Calculated properties

## S2ICl (P-1)
HSE06 results
calculated energy gap: 2.0 eV

## Ra2ZrS4 (I4/mmm)
HSE06 results
calculated energy gap: 1.5 eV

## Ni-Pt compound NiPt (No. 10)
r2SCAN results
calculated energy gap: 0.0 eV
measured: Pt0.5Ni0.5 (alloy, disordered fcc, Fm-3m): band gap 0 eV (a metal, no gap)

## MnPtAuZn (P4mm)
r2SCAN results
calculated energy gap: 0.0 eV

## magnesium gallium nitride Mg$_{4}$Ga$_{2}$N (No. 141)
HSE06 results
calculated energy gap: 0.0 eV

## ScIn2YN4 (C2/m)
mBJ results
calculated energy gap: 2.8 eV

## indium gallium aluminum antimonide InGa$_{2}$AlSb$_{4}$ (No. 38)
HSE06 results
calculated energy gap: 0.7 eV

## AGGS (No. 1)
HSE06 results
calculated energy gap: 2.6 eV
measured: AgGaGeS4 (Fdd2): band gap 2.83 eV

## sodium thallium cerium sulfide Na$_{4}$TlCe$_{3}$S$_{8}$ (No. 166)
HSE06 results
calculated energy gap: 0.0 eV

## La-Al-Sn compound LaAlSn (No. 187)
HSE06 results
calculated energy gap: 0.0 eV

## C$_{14}$H$_{12}$O$_{4}$S (No. 9)
HSE06 results
calculated energy gap: 3.5 eV

## RaPbSO6 (P312)
HISS+SOC results
calculated energy gap: 4.0 eV

## MnZn$_{15}$Ge$_{16}$P$_{32}$ (No. 82)
HSE06 results
calculated energy gap: 1.8 eV

## IrPtSn4 (P4/mmm)
PBEsol results
calculated energy gap: 0.0 eV

## strontium bismuth oxide SrBi$_{2}$O$_{4}$ (No. 12), biaxially strained by -3% in the (100) plane, cell otherwise fixed
r2SCAN+D3(BJ) results
calculated energy gap: 3.0 eV

## V2MoTiN4 (P-6m2), on the lattice of V2MoCrN4
WC results
calculated energy gap: 0.0 eV